MoRh5In4 [P4/mmm] | r2SCAN meta-GGA | cell volume per atom: 16 Å³/atom
MoNb<sub>4</sub> [I4/m], -1% biaxial strain parallel to (001) | r2SCAN meta-GGA | lowest ω<sub>opt</sub>(Γ) (< 0 if imaginary): 161.7 cm⁻¹
GaMnBa<sub>2</sub>Te<sub>5</sub> [Cmc2<sub>1</sub>] | r²SCAN+rVV10 | bulk modulus K: 29 GPa
Al<sub>2</sub>Ga<sub>4</sub>N<sub>3</sub>AsP<sub>2</sub> [R3], (0001)-plane biaxial strain: +2.4%, cell clamped out of plane | r2SCAN meta-GGA | computed bandgap: 0.0 eV
ZrBe2 [P6/mmm] | r2SCAN meta-GGA | Be quadrupolar coupling magnitude: 0.544 MHz | highest NQR transition frequency for Be: 0.272 MHz
LiRbKAs [F-43m] | HSE06 hybrid DFT | computed bandgap: 0.3 eV
AuRb<sub>4</sub>Br<sub>7</sub> [C2/m] | r²SCAN+rVV10 | spectral width of the hyperbolic regime: 2.04 eV | mean imaginary part of the interband dielectric function from 800 to 2500 nm: 0.09
marcasite-type OsSb<sub>2</sub>(110) on top of hexagonal MoTe<sub>2</sub>(0001) | r²SCAN+rVV10 | work of separation W<sub>sep</sub>: 0.41 J/m² | shortest interatomic distance across the interface: 3.50 Å | interface dipole (ID): -0.09 eV